palmierite-type Sr₃V₂O₈ by a calculation of effective masses (r2SCAN on HSE06's structure, without spin-orbit coupling) -> energy separation between the CBM and the opposite-spin conduction band edge 0.00 eV, energy separation to the next conduction band at the CBM 0.44 eV, minimum VB1–VB2 splitting over states near the VBM 0.00 eV, lowest hole effective mass in any crystal direction 2.79 m0, largest principal effective mass of holes 3.22 m0, energy separation between the VBM and the opposite-spin valence band edge 0.00 eV